First-principles data

TiNb2O4 (P1) by r2SCAN+U → unit cell volume (63 atoms) 759.8 Å³, volume per atom 12.06 Å³
ScFe2 (Fd-3m) by SevenNet-0 (machine-learned potential) → unit cell volume 337.0 Å³, number of formula units Z 8
Pd6BAs2 (P21/c) by r2SCAN → unit cell volume 269.1 Å³, number of atoms in the cell 18
monoclinic Sr$_{2}$Sc$_{2}$O$_{5}$ (C2/m, #12) by r2SCAN → unit cell volume (Z = 2) 265.4 Å³